At the r2SCAN+rVV10 level, KCl(100)/HfPdSn(100) shows a work of separation of 0.642 J/m², a shortest distance across of 2.77 Å and an interface dipole of -2.51 eV.